Simulation summary

When AgMnSnS4 in Imma, No. 74 is calculated with DFT (r2SCAN), the ratio of bulk to shear moduli (K/G) is 2.86, the longitudinal wave speed c_L is 4.69 km s⁻¹, the shear-wave speed c_s is 2.29 km s⁻¹, the mean sound speed is 2.57 km s⁻¹, the Debye characteristic temperature is 278 K and the minimum lattice contribution to the thermal conductivity is 0.68 W/m-K.
When Zn3Ga2Al2 in P-1, No. 2 is calculated with DFT (r2SCAN) (remark: metallic, and in good metals electrons carry most of the heat), the ratio of bulk to shear moduli (K/G) is 4.17, the longitudinal wave speed c_L is 4.17 km s⁻¹, the shear-wave speed c_s is 1.78 km s⁻¹, the mean sound speed is 2.01 km s⁻¹, the Debye characteristic temperature is 233 K and the minimum lattice contribution to the thermal conductivity is 0.65 W/m-K.
When Nb5Rh6Ga in Immm, No. 71 is calculated with DFT (r2SCAN) (remark: metallic, and in good metals electrons carry most of the heat), the ratio of bulk to shear moduli (K/G) is 2.60, the longitudinal wave speed c_L is 5.83 km s⁻¹, the shear-wave speed c_s is 2.94 km s⁻¹, the mean sound speed is 3.29 km s⁻¹, the Debye characteristic temperature is 394 K and the minimum lattice contribution to the thermal conductivity is 1.1 W/m-K.
When rubidium diuranate in P21/c, No. 14 is calculated with DFT (r2SCAN), the ratio of bulk to shear moduli (K/G) is 1.86, the longitudinal wave speed c_L is 4.15 km s⁻¹, the shear-wave speed c_s is 2.32 km s⁻¹, the mean sound speed is 2.59 km s⁻¹, the Debye characteristic temperature is 295 K and the minimum lattice contribution to the thermal conductivity is 0.72 W/m-K.
When chalcopyrite CuInS2 in I-42d is calculated with DFT (r2SCAN), the ratio of bulk to shear moduli (K/G) is 2.70, the longitudinal wave speed c_L is 4.81 km s⁻¹, the shear-wave speed c_s is 2.39 km s⁻¹, the mean sound speed is 2.69 km s⁻¹, the Debye characteristic temperature is 289 K and the minimum lattice contribution to the thermal conductivity is 0.70 W/m-K. In the lab, it shows a Debye temperature of 273 K (chalcopyrite, low-temperature limit, T to 0 K).
When Cs3Fe2Cl9 in P-3m1, No. 164 is calculated with r2SCAN+U+rVV10, the ratio of bulk to shear moduli (K/G) is 1.66, the longitudinal wave speed c_L is 3.29 km s⁻¹, the shear-wave speed c_s is 1.90 km s⁻¹, the mean sound speed is 2.11 km s⁻¹, the Debye characteristic temperature is 208 K and the minimum lattice contribution to the thermal conductivity is 0.43 W/m-K.
When BaZn2Al4 in Cmmm is calculated with DFT (r2SCAN) (remark: metallic, and in good metals electrons carry most of the heat), the ratio of bulk to shear moduli (K/G) is 2.49, the longitudinal wave speed c_L is 4.45 km s⁻¹, the shear-wave speed c_s is 2.28 km s⁻¹, the mean sound speed is 2.55 km s⁻¹, the Debye characteristic temperature is 278 K and the minimum lattice contribution to the thermal conductivity is 0.67 W/m-K.
We ran DFT (r2SCAN) on Ni3B in I-4 (remark: metallic, and in good metals electrons carry most of the heat) and found that its ratio of bulk to shear moduli (K/G) is 3.36, its longitudinal wave speed c_L is 6.53 km s⁻¹, its shear-wave speed c_s is 3.02 km s⁻¹, its mean sound speed is 3.40 km s⁻¹, its Debye characteristic temperature is 485 K and its minimum lattice contribution to the thermal conductivity is 1.6 W/m-K.
We ran r2SCAN+rVV10 on La4ScTe5 in R-3m (remark: metallic, and in good metals electrons carry most of the heat) and found that its ratio of bulk to shear moduli (K/G) is 2.45, its longitudinal wave speed c_L is 3.85 km s⁻¹, its shear-wave speed c_s is 1.98 km s⁻¹, its mean sound speed is 2.22 km s⁻¹, its Debye characteristic temperature is 208 K and its minimum lattice contribution to the thermal conductivity is 0.43 W/m-K.
We ran DFT (r2SCAN) on Pr5Ru19P12 in P-62m, No. 189 (remark: metallic, and in good metals electrons carry most of the heat) and found that its ratio of bulk to shear moduli (K/G) is 2.22, its longitudinal wave speed c_L is 6.13 km s⁻¹, its shear-wave speed c_s is 3.25 km s⁻¹, its mean sound speed is 3.64 km s⁻¹, its Debye characteristic temperature is 436 K and its minimum lattice contribution to the thermal conductivity is 1.1 W/m-K.
When Ni2AuZn8 in C2/m, No. 12 is calculated with DFT (r2SCAN) (remark: metallic, and in good metals electrons carry most of the heat), the ratio of bulk to shear moduli (K/G) is 3.45, the longitudinal wave speed c_L is 4.25 km s⁻¹, the shear-wave speed c_s is 1.94 km s⁻¹, the mean sound speed is 2.19 km s⁻¹, the Debye characteristic temperature is 275 K and the minimum lattice contribution to the thermal conductivity is 0.80 W/m-K.
When Sr3InGa in Cmcm, No. 63 is calculated with DFT (r2SCAN) (remark: metallic, and in good metals electrons carry most of the heat), the ratio of bulk to shear moduli (K/G) is 1.36, the longitudinal wave speed c_L is 3.32 km s⁻¹, the shear-wave speed c_s is 2.02 km s⁻¹, the mean sound speed is 2.23 km s⁻¹, the Debye characteristic temperature is 201 K and the minimum lattice contribution to the thermal conductivity is 0.37 W/m-K.
When PbSnTe2 in R3m, No. 160 is calculated with r2SCAN+rVV10, the ratio of bulk to shear moduli (K/G) is 2.01, the longitudinal wave speed c_L is 2.62 km s⁻¹, the shear-wave speed c_s is 1.43 km s⁻¹, the mean sound speed is 1.59 km s⁻¹, the Debye characteristic temperature is 146 K and the minimum lattice contribution to the thermal conductivity is 0.29 W/m-K. Measurements on Pb0.50Sn0.50Te (alloy, NaCl structure, Fm-3m) find a Debye temperature of 181.7 K (from elastic constants, from room-temperature elastic constants).
When La4As2PS in P2/m is calculated with r2SCAN+rVV10 (remark: metallic, and in good metals electrons carry most of the heat), the ratio of bulk to shear moduli (K/G) is 1.68, the longitudinal wave speed c_L is 4.93 km s⁻¹, the shear-wave speed c_s is 2.84 km s⁻¹, the mean sound speed is 3.15 km s⁻¹, the Debye characteristic temperature is 310 K and the minimum lattice contribution to the thermal conductivity is 0.64 W/m-K.
We ran DFT (r2SCAN) on La3CuAg3 in Imm2, No. 44 (remark: metallic, and in good metals electrons carry most of the heat) and found that its ratio of bulk to shear moduli (K/G) is 4.19, its longitudinal wave speed c_L is 3.09 km s⁻¹, its shear-wave speed c_s is 1.31 km s⁻¹, its mean sound speed is 1.49 km s⁻¹, its Debye characteristic temperature is 149 K and its minimum lattice contribution to the thermal conductivity is 0.36 W/m-K.
When UNi5 in F-43m is calculated with DFT (r2SCAN) (remark: metallic, and in good metals electrons carry most of the heat), the ratio of bulk to shear moduli (K/G) is 2.36, the longitudinal wave speed c_L is 5.03 km s⁻¹, the shear-wave speed c_s is 2.62 km s⁻¹, the mean sound speed is 2.93 km s⁻¹, the Debye characteristic temperature is 376 K and the minimum lattice contribution to the thermal conductivity is 1.1 W/m-K.
When Ta5Ru6Rh in Immm, No. 71 is calculated with DFT (r2SCAN) (remark: metallic, and in good metals electrons carry most of the heat), the ratio of bulk to shear moduli (K/G) is 2.63, the longitudinal wave speed c_L is 5.34 km s⁻¹, the shear-wave speed c_s is 2.68 km s⁻¹, the mean sound speed is 3.01 km s⁻¹, the Debye characteristic temperature is 360 K and the minimum lattice contribution to the thermal conductivity is 0.96 W/m-K.
When Ti3O in P312 is calculated with DFT (r2SCAN) (remark: metallic, and in good metals electrons carry most of the heat), the ratio of bulk to shear moduli (K/G) is 2.21, the longitudinal wave speed c_L is 7.38 km s⁻¹, the shear-wave speed c_s is 3.92 km s⁻¹, the mean sound speed is 4.38 km s⁻¹, the Debye characteristic temperature is 548 K and the minimum lattice contribution to the thermal conductivity is 1.5 W/m-K.
When potassium chloride is calculated with r2SCAN+rVV10, the ratio of bulk to shear moduli (K/G) is 1.92, the longitudinal wave speed c_L is 4.18 km s⁻¹, the shear-wave speed c_s is 2.32 km s⁻¹, the mean sound speed is 2.58 km s⁻¹, the Debye characteristic temperature is 246 K and the minimum lattice contribution to the thermal conductivity is 0.50 W/m-K. Measurements on it find a longitudinal speed of sound of 3.88 km/s (sylvite, isotropic polycrystal average), a transverse speed of sound of 2.18 km/s (sylvite) and a Debye temperature of 230 K (sylvite).
When AuPb3 in I-42m, No. 121 is calculated with DFT (r2SCAN) (remark: metallic, and in good metals electrons carry most of the heat), the ratio of bulk to shear moduli (K/G) is 4.51, the longitudinal wave speed c_L is 2.37 km s⁻¹, the shear-wave speed c_s is 0.98 km s⁻¹, the mean sound speed is 1.11 km s⁻¹, the Debye characteristic temperature is 110 K and the minimum lattice contribution to the thermal conductivity is 0.26 W/m-K.
We ran DFT (r2SCAN) on TaPdPt6 in P4/mmm, No. 123 (remark: metallic, and in good metals electrons carry most of the heat) and found that its ratio of bulk to shear moduli (K/G) is 2.77, its longitudinal wave speed c_L is 4.46 km s⁻¹, its shear-wave speed c_s is 2.20 km s⁻¹, its mean sound speed is 2.47 km s⁻¹, its Debye characteristic temperature is 296 K and its minimum lattice contribution to the thermal conductivity is 0.80 W/m-K.
When Mn2NbSe6 in C2/m, No. 12 is calculated with r2SCAN+rVV10 (remark: metallic, and in good metals electrons carry most of the heat), the ratio of bulk to shear moduli (K/G) is 1.67, the longitudinal wave speed c_L is 3.31 km s⁻¹, the shear-wave speed c_s is 1.91 km s⁻¹, the mean sound speed is 2.12 km s⁻¹, the Debye characteristic temperature is 226 K and the minimum lattice contribution to the thermal conductivity is 0.51 W/m-K.
We ran r2SCAN+rVV10 on ordered Ba0.5Sr0.5AuSb in P-3m1, No. 164 (remark: metallic, and in good metals electrons carry most of the heat) and found that its ratio of bulk to shear moduli (K/G) is 1.69, its longitudinal wave speed c_L is 3.47 km s⁻¹, its shear-wave speed c_s is 2.00 km s⁻¹, its mean sound speed is 2.22 km s⁻¹, its Debye characteristic temperature is 215 K and its minimum lattice contribution to the thermal conductivity is 0.44 W/m-K.
When MnP4O11 in P21/c is calculated with r2SCAN+U, the ratio of bulk to shear moduli (K/G) is 1.39, the longitudinal wave speed c_L is 5.21 km s⁻¹, the shear-wave speed c_s is 3.15 km s⁻¹, the mean sound speed is 3.49 km s⁻¹, the Debye characteristic temperature is 432 K and the minimum lattice contribution to the thermal conductivity is 1.1 W/m-K.